Computed values

Calculations on CuPtGaO4 (space group Imma) with r2SCAN+U yield a zz component of the Cu electric-field-gradient tensor in its principal axis system of -0.99 ×10²¹ V/m², a copper electric field gradient (EFG) asymmetry parameter of 0.41, an abs(C_Q) for Cu of 5.26 MHz, a max. NQR freq. (Cu) of 2.70 MHz, a zz component of the Ga electric-field-gradient tensor in its principal axis system of -3.78 ×10²¹ V/m² and a gallium electric field gradient (EFG) asymmetry parameter of 0.92.
With r2SCAN+rVV10, we obtain for C3H11ClNOP (space group P-1, no. 2) a zz component of the P electric-field-gradient tensor in its principal axis system of 1.64 ×10²¹ V/m², a phosphorus electric field gradient (EFG) asymmetry parameter of 0.65, a zz component of the O electric-field-gradient tensor in its principal axis system of 8.87 ×10²¹ V/m², an oxygen electric field gradient (EFG) asymmetry parameter of 0.07, an abs(C_Q) for O of 5.49 MHz and a max. NQR freq. (O) of 1.65 MHz.
Calculations on LaPt2In5 (space group Immm, no. 71) with r²SCAN yield a zz component of the La electric-field-gradient tensor in its principal axis system of 18.0 ×10²¹ V/m², a lanthanum electric field gradient (EFG) asymmetry parameter of 0.21, an abs(C_Q) for La of 89.6 MHz and a max. NQR freq. (La) of 19.1 MHz.
With r2SCAN+U+rVV10, we obtain for MgV8O20 (space group Pm) a zz component of the Mg electric-field-gradient tensor in its principal axis system of 1.47 ×10²¹ V/m², a magnesium electric field gradient (EFG) asymmetry parameter of 0.64, an abs(C_Q) for Mg of 7.06 MHz and a max. NQR freq. (Mg) of 1.98 MHz.
Calculations on CeNiAl (space group P-62m, no. 189) with r²SCAN yield a zz component of the Al electric-field-gradient tensor in its principal axis system of -0.59 ×10²¹ V/m², an aluminum electric field gradient (EFG) asymmetry parameter of 0.33, an abs(C_Q) for Al of 2.09 MHz and a max. NQR freq. (Al) of 0.614 MHz.
Calculations on C7H13CoN12 (space group P-1, no. 2) with r2SCAN+rVV10 yield a zz component of the Co electric-field-gradient tensor in its principal axis system of 0.86 ×10²¹ V/m², a cobalt electric field gradient (EFG) asymmetry parameter of 0.66, an abs(C_Q) for Co of 8.72 MHz and a max. NQR freq. (Co) of 1.78 MHz.
Calculations on SrAcGaS4 (space group P21/m) with r2SCAN+rVV10 yield a zz component of the Sr electric-field-gradient tensor in its principal axis system of -2.99 ×10²¹ V/m², a strontium electric field gradient (EFG) asymmetry parameter of 0.17, an abs(C_Q) for Sr of 22.0 MHz, a max. NQR freq. (Sr) of 3.66 MHz, a zz component of the Ga electric-field-gradient tensor in its principal axis system of -1.93 ×10²¹ V/m² and a gallium electric field gradient (EFG) asymmetry parameter of 0.98.
With r²SCAN, we obtain for K3ErSb2O6 (space group P-3m1, no. 164) a zz component of the Sb electric-field-gradient tensor in its principal axis system of -31.7 ×10²¹ V/m², an antimony electric field gradient (EFG) asymmetry parameter of 0.00, an abs(C_Q) for Sb of 417 MHz, a max. NQR freq. (Sb) of 125 MHz, a zz component of the O electric-field-gradient tensor in its principal axis system of 7.59 ×10²¹ V/m² and an oxygen electric field gradient (EFG) asymmetry parameter of 0.17.
Calculations on BaPbCd2F8 (space group I-4m2, no. 119) with r²SCAN yield a zz component of the Ba electric-field-gradient tensor in its principal axis system of 4.64 ×10²¹ V/m², a barium electric field gradient (EFG) asymmetry parameter of 0.00, an abs(C_Q) for Ba of 26.5 MHz, a max. NQR freq. (Ba) of 13.2 MHz, a zz component of the Pb electric-field-gradient tensor in its principal axis system of 4.23 ×10²¹ V/m² and a lead electric field gradient (EFG) asymmetry parameter of 0.00.
With r2SCAN+rVV10, we obtain for RuBrF3 (space group Cmmm) a zz component of the Ru electric-field-gradient tensor in its principal axis system of 2.84 ×10²¹ V/m², a ruthenium electric field gradient (EFG) asymmetry parameter of 0.32, an abs(C_Q) for Ru of 31.6 MHz, a max. NQR freq. (Ru) of 9.28 MHz, a zz component of the Br electric-field-gradient tensor in its principal axis system of -38.0 ×10²¹ V/m² and a bromine electric field gradient (EFG) asymmetry parameter of 0.35.
With r²SCAN, we obtain for EuRhTeO6 (space group P-31c, no. 163) a zz component of the Rh electric-field-gradient tensor in its principal axis system of -3.01 ×10²¹ V/m², a rhodium electric field gradient (EFG) asymmetry parameter of 0.32, a zz component of the Te electric-field-gradient tensor in its principal axis system of 5.31 ×10²¹ V/m², a tellurium electric field gradient (EFG) asymmetry parameter of 0.02, a zz component of the O electric-field-gradient tensor in its principal axis system of -10.9 ×10²¹ V/m² and an oxygen electric field gradient (EFG) asymmetry parameter of 0.72.
Calculations on BaSrCuGa (space group R3m, no. 160) with r2SCAN+rVV10 yield a zz component of the Ga electric-field-gradient tensor in its principal axis system of 3.09 ×10²¹ V/m², a gallium electric field gradient (EFG) asymmetry parameter of 0.00, an abs(C_Q) for Ga of 12.8 MHz and a max. NQR freq. (Ga) of 6.39 MHz.
With r²SCAN, we obtain for Sc4Au2ZnGa (space group R-3m, no. 166) a zz component of the Zn electric-field-gradient tensor in its principal axis system of -0.72 ×10²¹ V/m², a zinc electric field gradient (EFG) asymmetry parameter of 0.00, an abs(C_Q) for Zn of 2.12 MHz, a max. NQR freq. (Zn) of 0.636 MHz, a zz component of the Ga electric-field-gradient tensor in its principal axis system of 0.89 ×10²¹ V/m² and a gallium electric field gradient (EFG) asymmetry parameter of 0.00.
Calculations on YAuSnTe3 (space group P21/m) with r2SCAN+rVV10 yield a zz component of the Y electric-field-gradient tensor in its principal axis system of -1.13 ×10²¹ V/m², an yttrium electric field gradient (EFG) asymmetry parameter of 0.92, a zz component of the Sn electric-field-gradient tensor in its principal axis system of 3.36 ×10²¹ V/m² and a tin electric field gradient (EFG) asymmetry parameter of 0.15.
With r²SCAN, we obtain for SrPd3Pt2 (space group P6/mmm) a zz component of the Sr electric-field-gradient tensor in its principal axis system of 7.48 ×10²¹ V/m², a strontium electric field gradient (EFG) asymmetry parameter of 0.00, an abs(C_Q) for Sr of 55.2 MHz and a max. NQR freq. (Sr) of 9.20 MHz.
Calculations on Ba3MgZn3 (space group Cmcm) with r²SCAN yield a zz component of the Mg electric-field-gradient tensor in its principal axis system of -1.48 ×10²¹ V/m², a magnesium electric field gradient (EFG) asymmetry parameter of 0.60, an abs(C_Q) for Mg of 7.10 MHz and a max. NQR freq. (Mg) of 2.01 MHz.
With r²SCAN, we obtain for KEr(NH2)4 (space group C2/c, no. 15) a zz component of the K electric-field-gradient tensor in its principal axis system of 2.20 ×10²¹ V/m², a potassium electric field gradient (EFG) asymmetry parameter of 0.57, an abs(C_Q) for K of 3.21 MHz and a max. NQR freq. (K) of 1.69 MHz.
With r²SCAN, we obtain for YCu3Te3 (space group R-3) a zz component of the Y electric-field-gradient tensor in its principal axis system of 0.60 ×10²¹ V/m², an yttrium electric field gradient (EFG) asymmetry parameter of 0.00, a zz component of the Cu electric-field-gradient tensor in its principal axis system of 1.35 ×10²¹ V/m², a copper electric field gradient (EFG) asymmetry parameter of 0.94, an abs(C_Q) for Cu of 7.18 MHz and a max. NQR freq. (Cu) of 4.09 MHz.
With r2SCAN+rVV10, we obtain for RbBeAs (space group C2/m, no. 12) a zz component of the Rb electric-field-gradient tensor in its principal axis system of 2.67 ×10²¹ V/m², a rubidium electric field gradient (EFG) asymmetry parameter of 0.28, an abs(C_Q) for Rb of 8.60 MHz, a max. NQR freq. (Rb) of 4.36 MHz, a zz component of the Be electric-field-gradient tensor in its principal axis system of 0.85 ×10²¹ V/m² and a beryllium electric field gradient (EFG) asymmetry parameter of 0.21.
Calculations on Hg2GeSe4 (space group I-4) with r2SCAN+rVV10 yield a zz component of the Ge electric-field-gradient tensor in its principal axis system of -0.63 ×10²¹ V/m², a germanium electric field gradient (EFG) asymmetry parameter of 0.00, an abs(C_Q) for Ge of 3.00 MHz, a max. NQR freq. (Ge) of 0.501 MHz, a zz component of the Se electric-field-gradient tensor in its principal axis system of 22.9 ×10²¹ V/m² and a selenium electric field gradient (EFG) asymmetry parameter of 0.52.
With r²SCAN, we obtain for Hf3Ti3Sn (space group P6_3/m, no. 176) a zz component of the Hf electric-field-gradient tensor in its principal axis system of -14.2 ×10²¹ V/m², a hafnium electric field gradient (EFG) asymmetry parameter of 0.73, an abs(C_Q) for Hf of 1155 MHz, a max. NQR freq. (Hf) of 234 MHz, a zz component of the Ti electric-field-gradient tensor in its principal axis system of -0.54 ×10²¹ V/m² and a titanium electric field gradient (EFG) asymmetry parameter of 0.96.
With r²SCAN, we obtain for Sc6CSe3S2 (space group C2/m, no. 12) a zz component of the C electric-field-gradient tensor in its principal axis system of 0.07 ×10²¹ V/m², a carbon electric field gradient (EFG) asymmetry parameter of 0.13, a zz component of the S electric-field-gradient tensor in its principal axis system of -1.38 ×10²¹ V/m², a sulfur electric field gradient (EFG) asymmetry parameter of 0.03, an abs(C_Q) for S of 2.32 MHz and a max. NQR freq. (S) of 1.16 MHz.
Calculations on Zr3RhAl3 (space group Cmcm, no. 63) with r²SCAN yield a zz component of the Rh electric-field-gradient tensor in its principal axis system of 6.98 ×10²¹ V/m² and a rhodium electric field gradient (EFG) asymmetry parameter of 0.79.
Calculations on Na3LiTeO5 (space group P-1, no. 2) with r²SCAN yield a zz component of the Li electric-field-gradient tensor in its principal axis system of 0.121 ×10²¹ V/m², a lithium electric field gradient (EFG) asymmetry parameter of 0.77, an abs(C_Q) for Li of 0.117 MHz, a max. NQR freq. (Li) of 0.064 MHz, a zz component of the Te electric-field-gradient tensor in its principal axis system of 8.56 ×10²¹ V/m² and a tellurium electric field gradient (EFG) asymmetry parameter of 0.92.